Calculated properties

[r2SCAN+rVV10] rhombohedral ReCl3 (rhenium chloride) in R-3m: elastic stiffness constant C11 = 38.7 GPa, elastic stiffness constant C12 = 17.5 GPa, elastic stiffness constant C13 = 11.1 GPa, elastic stiffness constant C33 = 12.3 GPa, elastic stiffness constant C44 = 11.3 GPa, elastic stiffness constant C14 = -4.7 GPa
[r2SCAN+rVV10] tetragonal YBiTe (yttrium bismuth telluride) in P4/nmm: elastic stiffness constant C11 = 110 GPa, elastic stiffness constant C12 = 65.1 GPa, elastic stiffness constant C13 = 27.3 GPa, elastic stiffness constant C33 = 114 GPa, elastic stiffness constant C44 = 25.7 GPa, elastic stiffness constant C66 = 66.4 GPa
[r2SCAN+rVV10] triclinic C10H5BrO3 in P-1: elastic stiffness constant C45 = -1.8 GPa, elastic stiffness constant C46 = -2.1 GPa, elastic stiffness constant C56 = 2.4 GPa
[r²SCAN] monoclinic Pd2PtCu6 intermetallic in C2/m: elastic stiffness constant C11 = 254 GPa, elastic stiffness constant C12 = 155 GPa, elastic stiffness constant C13 = 126 GPa, elastic stiffness constant C22 = 218 GPa, elastic stiffness constant C23 = 164 GPa, elastic stiffness constant C33 = 245 GPa
[r²SCAN] monoclinic Bi2MgO5 (bismuth magnesium oxide) in P21/c: elastic stiffness constant C11 = 138 GPa, elastic stiffness constant C12 = 61.2 GPa, elastic stiffness constant C13 = 37.0 GPa, elastic stiffness constant C22 = 204 GPa, elastic stiffness constant C23 = 48.0 GPa, elastic stiffness constant C33 = 99.1 GPa
[r²SCAN] monoclinic NdO2H2Cl in P21/m: elastic stiffness constant C46 = 2.7 GPa
[r2SCAN+rVV10] monoclinic La4PTeS2 in P2/m: elastic stiffness constant C44 = 61.4 GPa, elastic stiffness constant C55 = 61.0 GPa, elastic stiffness constant C66 = 43.9 GPa, elastic stiffness constant C15 = -25.6 GPa, elastic stiffness constant C25 = 25.6 GPa, elastic stiffness constant C35 = 1.9 GPa
[r²SCAN] tetragonal PdCuAgAu intermetallic in P4mm: elastic stiffness constant C11 = 189 GPa, elastic stiffness constant C12 = 111 GPa, elastic stiffness constant C13 = 139 GPa, elastic stiffness constant C33 = 160 GPa, elastic stiffness constant C44 = 66.1 GPa, elastic stiffness constant C66 = 46.5 GPa
[r2SCAN and HSE06] orthorhombic Y2Cu2O5 (yttrium copper oxide) in Pna21: elastic stiffness constant C44 = 49.6 GPa, elastic stiffness constant C55 = 70.7 GPa, elastic stiffness constant C66 = 34.1 GPa
[r²SCAN] Pr3SbO7 in Cmcm: elastic stiffness constant C11 = 271 GPa, elastic stiffness constant C12 = 99.1 GPa, elastic stiffness constant C13 = 124 GPa, elastic stiffness constant C22 = 194 GPa, elastic stiffness constant C23 = 54.8 GPa, elastic stiffness constant C33 = 255 GPa
[r2SCAN+U and HSE06] monoclinic RuFeLaSrO6 in Pc: elastic stiffness constant C44 = 81.6 GPa, elastic stiffness constant C55 = 73.2 GPa, elastic stiffness constant C66 = 83.0 GPa, elastic stiffness constant C15 = -13.5 GPa, elastic stiffness constant C25 = 2.7 GPa, elastic stiffness constant C35 = 5.2 GPa
[r²SCAN] monoclinic Sc2Pt2InAl3 intermetallic in Cm: elastic stiffness constant C46 = 0.9 GPa
[r²SCAN] monoclinic Ca5Ni4 intermetallic in C2/m: elastic stiffness constant C46 = 3.0 GPa
[r²SCAN] monoclinic NiPd2Sb4 (nickel palladium antimonide) in C2/m: elastic stiffness constant C44 = 45.7 GPa, elastic stiffness constant C55 = 35.3 GPa, elastic stiffness constant C66 = 39.3 GPa, elastic stiffness constant C15 = -17.1 GPa, elastic stiffness constant C25 = 10.1 GPa, elastic stiffness constant C35 = 10.4 GPa
[r²SCAN] triclinic AgRhF6 (silver rhodium fluoride) in P-1: elastic stiffness constant C11 = 55.2 GPa, elastic stiffness constant C12 = 13.8 GPa, elastic stiffness constant C13 = 28.7 GPa, elastic stiffness constant C22 = 37.4 GPa, elastic stiffness constant C23 = 20.6 GPa, elastic stiffness constant C33 = 58.5 GPa
[r²SCAN] triclinic Ba2Cu2AlF12 (barium copper aluminum fluoride) in P-1: elastic stiffness constant C44 = 40.0 GPa, elastic stiffness constant C55 = 39.1 GPa, elastic stiffness constant C66 = 30.7 GPa, elastic stiffness constant C14 = -7.3 GPa, elastic stiffness constant C15 = 2.2 GPa, elastic stiffness constant C16 = 10.7 GPa